DFT results

Crystal & Symmetry & Case & Method & Remark & Result \\
\hline
L11 CuNi & R-3m, no. 166 & - & PBEsol & - & Θ_D (elastic) 447.3 K \\
K2MgSiSe4 & I-42m & - & HSE06 & - & theoretical bandgap 3.71 eV \\
Na₃AsO₂S₂ & Cm, no. 8 & - & HSE06 & - & theoretical minimum direct band gap 4.57 eV \\
ThCoN₂ & P4/mmm, no. 123 & - & r²SCAN & - & largest site-resolved magnetic moment 1.15 μB; μ_0M 0.00 T; spin polarization ratio at the Fermi energy (absolute value) 0.0 %; lowest energy among non-FM spin configurations, referenced to FM -23 meV per magnetic atom \\
ZnPt₅Mg₄Ge₅ & I-4m2, no. 119 & - & r²SCAN & - & crystallographic density D_x 9.16 g/cm3; formation energy with respect to competing phases 36 meV per atom; E_coh 4.31 eV per atom; N(E_F) 0.42 per eV per atom \\
FeLa₂LiO₆ & R-3, no. 148 & - & r2SCAN+U, averaged at 300 K & - & mean hole effective mass m_h* 2.54 m_0 \\
Tl₂MnTe₂O₆ & R-3m, no. 166 & - & r²SCAN & - & crystallographic density D_x 6.84 g/cm3; E_coh 3.80 eV per atom \\
MnLaSrO₄ & I4mm, no. 107 & - & r2SCAN+U+rVV10 & the magnetic order is undecided & magnetization M 0.57 μB/atom \\
Cu₆LaP₂ & P4/mmm, no. 123 & - & r²SCAN & - & theoretical bandgap 0.00 eV \\
Zn₃SiAs₂Se₂ & P-4m2, no. 115 & - & HSE06 & - & magnetization M 0.00 μB/atom \\
ordered AlP₀.₅Sb₀.₅ & P-4m2, no. 115 & +2% uniaxial strain parallel to [100] & PBEsol & - & aggregate compressional wave velocity V_P 5.684 km/s; isotropic aggregate V_S 3.210 km/s; Θ_D (elastic) 365.1 K \\
Mn7Ga & Im-3m & - & r²SCAN & - & crystallographic density D_x 6.38 g/cm3; E_coh 3.24 eV per atom; N(E_F) 0.55 per eV per atom \\